Calculations on orthorhombic Zn$_3$SnSe$_5$ (No. 20) with r2SCAN+rVV10 yield a total magnetic moment of 0.00 μB/formula unit. With r2SCAN+rVV10, we obtain for tetragonal Ba$_2$HfS$_4$ (No. 139) a net moment per formula unit of 0.00 μB. Calculations on monoclinic Ba$_2$Sr$_2$Ca$_5$ (No. 12) with DFT-r2SCAN yield a total magnetic moment of 0.00 μB per formula unit. Calculations on tetragonal CoRh$_2$Pt (No. 119) with DFT-HSE06 yield a net moment of 3.83 μB/formula unit. With DFT-r2SCAN, we obtain for V2SnPtS7Te (Cm) (remark: another spin order may be lower) a magnetic moment of 2.46 μB/formula unit. With DFT-r2SCAN, we obtain for hexagonal lithium peroxide a total spin moment of 0.00 μB per formula unit. With DFT-r2SCAN, we obtain for monoclinic lanthanum yttrium oxide (LaYO$_3$) (No. 8) a total magnetic moment per formula unit of 0.00 μB. With DFT-r2SCAN, we obtain for monoclinic Sc$_3$HfO$_6$ (No. 11) a total spin moment of 0.00 μB/formula unit.